Calculated properties

At the PBE+D3(BJ) level, Hf₂TiS₆ (C2/m, #12) shows a unit-cell volume (18 atoms) of 367.9 Å³.
At the DFT (PBEsol) level, Hg₂MgBe₂Se₃Te₂ (Cm, #8) shows a volume of the conventional unit cell (20 atoms) of 502.1 Å³.
According to r2SCAN+U, SrMnO₃ (C2/c, #15) has a cell volume of 249.8 Å³ and a number of formula units Z of 4.
At the DFT (r2SCAN) level, PaRhSbH (P3m1, #156) shows a volume of the unit cell of 69.28 Å³ and a number of atoms in the cell of 4.
According to optB88-vdW, KAgAsCl₆ (C2, #5) has a cell volume (Z = 2) of 509.9 Å³ and a volume per atom of 28.33 Å³.
At the DFT (PBEsol) level, K4Ba4Hg4BiSb3 (P-43m) shows a unit cell volume (16 atoms) of 550.4 Å³ and a volume per atom of 34.40 Å³.
At the r2SCAN+U level, Ba₂CuTeO₆ (I4/mmm, #139) shows a cell volume of 272.4 Å³ and a number of atoms in the cell of 20.
According to r2SCAN+U, SrLaVO₄ (I4mm, #107) has a volume of the conventional unit cell (Z = 2) of 189.6 Å³.
At the OFR2 level, Ru₇Al (Fm3̄m, #225) shows a volume of the conventional unit cell (Z = 4) of 431.9 Å³.
According to SevenNet-l3i5 (machine-learned potential), ordered Si₀.₁₂₅Ge₀.₈₇₅ (R3, #146) has a conventional cell volume (hexagonal axes, 24 atoms) of 513.5 Å³.
At the r2SCAN+rVV10 level, TaZr₂CN₂ (Imm2, #44) shows a cell volume (12 atoms) of 140.9 Å³.
According to DFT (PBE), ZrTi₃Si₂Ge₂ (Pm, #6) has a unit-cell volume of 131.6 Å³, a number of formula units Z of 1 and a volume per atom of 16.45 Å³.
At the hybrid DFT (HSE06) level, Li₂CaGeO₄ (I4̄2m, #121) shows a unit cell volume of 174.2 Å³ and a number of formula units Z of 2.
According to DFT (PBEsol), Pt2B (Fm-3m) has a cell volume V of 153.0 Å³, a number of atoms in the cell of 12 and a volume per atom of 12.75 Å³.
At the DFT (PBEsol) level, YWP₃ (Cmcm, #63) shows a unit cell volume of 546.8 Å³, a number of atoms in the cell of 20 and a volume per atom of 27.34 Å³.
According to DFT-LDA, B3 ZnO has a unit cell volume of 91.38 Å³ and a number of atoms in the cell of 8.
According to DFT (r2SCAN), NbNi₆Al (P4/mmm, #123) has a conventional cell volume of 91.84 Å³ and a number of atoms in the cell of 8.
According to DFT (PBEsol), ZrCuAl5 (P4/mmm) has a cell volume V of 115.2 Å³, a number of formula units Z of 1 and a volume per atom of 16.45 Å³.
According to WC, SrMgZnGa₂ (I4̄m2, #119) has a cell volume V (10 atoms) of 216.4 Å³ and a volume per atom of 21.64 Å³.
At the DFT (PBEsol) level, Be₄CdTe₅ (I4̄m2, #119) shows a volume of the conventional unit cell of 483.4 Å³ and a number of atoms in the cell of 20.
At the hybrid DFT (HSE06) level, Al₅Bi₂AsSb₂ (R3m, #160) shows a cell volume (hexagonal axes) of 870.3 Å³ and a number of formula units Z of 3.
According to PBE+U, Sr₅V₂Mn₃O₁₅ (P1, #1) has a cell volume (Z = 1) of 321.8 Å³ and a volume per atom of 12.87 Å³.
According to DFT (r2SCAN), Fe (Fm-3m) (remark: doubtful) has a unit cell volume (4 atoms) of 48.57 Å³.
According to vdW-DF2, δ-TiH2 (Fm-3m) has a volume of the unit cell (12 atoms) of 91.80 Å³.
At the AM05 level, cubic PbHfO3 (Pm-3m) shows a unit cell volume of 70.13 Å³ and a number of atoms in the cell of 5.
According to MACE-MPA-0+D3(BJ) (machine-learned potential), SrTiGeO₅ (P2₁/c, #14) has a conventional cell volume (Z = 4) of 413.5 Å³.
According to r2SCAN+U, FeVO₃ (Cmcm, #63) has a conventional cell volume (Z = 4) of 287.2 Å³.
At the rev-vdW-DF2 level, alpha-ZrW₂O₈ shows a volume of the conventional unit cell of 789.8 Å³ and a number of atoms in the cell of 44.
According to HSE12, V₂NbSi₂ (P4/mbm, #127) has a unit cell volume (Z = 2) of 137.0 Å³.
According to DFT (r2SCAN), Ga₂Al₂GeO₈ (C2/m, #12) has a unit cell volume of 272.2 Å³ and a number of formula units Z of 2.
At the DFT (r2SCAN) level, Cr₂Au₅Si (Pbam, #55) (remark: not the ground state) shows a unit cell volume (16 atoms) of 267.2 Å³.
According to DFT (r2SCAN), Ti₂MoSn (P4/mmm, #123) has a conventional cell volume of 68.96 Å³ and a number of formula units Z of 1.